First-principles data

crystal, space group, theory, mean hole mass [mₑ]
Ga(OH)2F, "P-1, No. 2", "r2SCAN, averaged at 300 K, over all directions", 4.03
Bi2HfO4S, "Pc, No. 7", "r2SCAN+rVV10, averaged at 300 K", 1.26
YAP (YAlO3), -, "r2SCAN, averaged at 300 K, over all directions", 2.29
Rb5K2Ag8V5O20, "C2, No. 5", "r2SCAN+rVV10, without spin-orbit coupling, averaged at 300 K, over all directions", 2.24
ScGeS3, "P-31m, No. 162", "r2SCAN+rVV10, without spin-orbit coupling, averaged at 300 K, over all directions", 1.59